- TiMoSi2 (Immm): MACE-MPA-0 (machine-learned potential) lowest zone-center optical phonon frequency (negative if imaginary) 44.12 cm^-1
- Eu2O2(CN2) (P-3m1): r2SCAN Vzz(N) 1.47 ×10²¹ V/m², N quadrupolar asymmetry parameter ηQ 0.00, magnitude of CQ(N) 0.728 MHz, highest zero-field quadrupole resonance frequency of the N nuclei 0.546 MHz
- Rb6At2Cl3 (C2/m): r2SCAN+rVV10 number of electrons outside the atoms per formula unit 0.45
- Cs2In2O3 (P213): r2SCAN+rVV10 bulk modulus 52 GPa
- ScTa4Fe5(101) (P4/mmm), 8.9 Å film: rev-vdW-DF2 magnetization M 0.34 μ_B/atom
- La3MnSi5 (P-62c), neutral manganese monovacancy, Mn-rich: r2SCAN defect formation enthalpy ΔHf 0.28 eV
- Zr2Te (Pnma): r2SCAN one-dimensional r.m.s. amplitude of vibration of zirconium atoms at 298 K 0.075 Å, one-dimensional r.m.s. amplitude of vibration of tellurium atoms at 298 K 0.071 Å
- LaMoN3 (C2/c): HSE06 calculated band-gap energy 3.08 eV
- GdFe4Ga8 (I4/mmm): r2SCAN+DMFT at 600 K with a fixed double counting DMFT-calculated visible light transmission (VLT) through a 10 nm metal layer 19 %, energy gap of the paramagnetic phase in the DMFT optical-response calculation 0.0 eV, optical spectral weight ratio SW_DMFT/SW_band (0.5 eV cutoff) 73 %, DMFT absorption coefficient at 5000 nm 28.4 per μm, reflectivity at 5000 nm (DMFT) 84 %, flat-surface solar absorptivity calculated by DMFT 44.1 %
- ReCoOs2 (Pmmn): r2SCAN magnetization M 0.00 μ_B/atom
- C18H18O2 (P-1): r2SCAN+rVV10 splitting of the top two valence bands 0.02 eV
- CdHg3S4 (R3m), +1.2% uniaxial strain along [11-20]: r2SCAN cell volume per atom 26.1 Å³ per atom
- gordonite (MgAl2(PO4)2(OH)2·8H2O): r2SCAN electron polaron coupling constant α 2.31, polaron binding energy E_pol (electron) 204 meV, conduction-band polaron mass 0.80 m₀, Fröhlich α (holes) 9.35, ⟨ħω_LO⟩ 85 meV
- ScTa2Fe3 (P4/mmm): r2SCAN ε″ (interband, 0.5 eV) 37, ε″ (interband, 0.75 eV) 34, ε″ (interband, 1 eV) 35, ε″ (interband, 1.25 eV) 32, ε″ (interband, 1.5 eV) 27, ε″ (interband, 2 eV) 23
- Ag5Ga2Al2 (C2/m): r2SCAN average volume of silver atoms by Bader partitioning 18.8 Å³, average volume of gallium atoms by Bader partitioning 16.4 Å³, average volume of aluminum atoms by Bader partitioning 12.9 Å³
- ZnTe (P63mc), Te vacancy, site 2b at 1/3 2/3 0.84: r2SCAN+rVV10 with HSE06 band edges (remark: further charges may be stable) (2+/0) defect level above the top of the valence band 0.81 eV, (2+/0) defect level below the bottom of the conduction band 1.52 eV, (0/2-) defect level above the top of the valence band 1.47 eV, (0/2-) defect level below the bottom of the conduction band 0.85 eV